Calculated properties

BaCaCo4O7 [P1] | r2SCAN+U | total spin moment 0.00 μB/formula unit
BaNi6Sb2 [Cmcm] | DFT (r2SCAN) | total spin moment 2.0 μB/formula unit
CaVB4 [P6/mmm] | DFT (r2SCAN) | total spin moment 0.00 μB/formula unit
Ni(ClO3)2 [Pa-3] | r2SCAN+U | total spin moment 0.00 μB/formula unit
PtNi3 [I4/mmm] | HSEsol | total spin moment 3.03 μB/formula unit
RbUCl6 [R-3m] | r2SCAN+U | total spin moment 0.00 μB/formula unit
Cs2AgPu3O12 [R-3m] | r2SCAN+U | total spin moment 1.00 μB/formula unit
VNbO4 [C2/m] | PBEsol+SOC (remark: other calculations of this phase find no net moment) | total spin moment 2.00 μB/formula unit
Ba2Sc2O5 [Pbam] | DFT (r2SCAN) | total spin moment 0.00 μB/formula unit
CoTa2F12·2H2O [P-1] | r2SCAN+rVV10 (remark: the magnetic order is undecided) | total spin moment 3.00 μB/formula unit
Fr3CuF6 [P-1] | DFT (r2SCAN) | total spin moment 0.00 μB/formula unit
BaS [Cmcm] | DFT (r2SCAN) | total spin moment 0.00 μB/formula unit
YNb2V2Fe8 [P6/mmm] | DFT (r2SCAN) | total spin moment 0.00 μB/formula unit
BaCuBi3 [Pm-3m] | r2SCAN+rVV10 | total spin moment 0.00 μB/formula unit
LuVO3 perovskite | OFR2 | total spin moment 2.0 μB/formula unit
NdCoC2 [Cc] | DFT (r2SCAN) (remark: 4f moments left out; the magnetic order is undecided) | total spin moment 0.00 μB/formula unit
UCu2As2 [P-3m1] | PBEsol+U+SOC (remark: other calculations of this phase find no net moment) | total spin moment 1.74 μB/formula unit
CsK2RhF6 [F-43m] | DFT (r2SCAN) | total spin moment 0.00 μB/formula unit
Be5O5H [Cm] | DFT (r2SCAN) | total spin moment 0.00 μB/formula unit
FeRh2Al [P4/mmm] | r2SCAN+rVV10 (remark: other calculations of this phase find no net moment) | total spin moment 4.46 μB/formula unit
Fe2RhPd [I4/mmm] | DFT (r2SCAN) | total spin moment 0.00 μB/formula unit
CaNi2GeAs [I4mm] | DFT (r2SCAN) | total spin moment 0.00 μB/formula unit
BiGa3O6 [P21/c] | r2SCAN+rVV10 | total spin moment 0.00 μB/formula unit
KPtPb4 [Immm] | DFT (r2SCAN) | total spin moment 0.00 μB/formula unit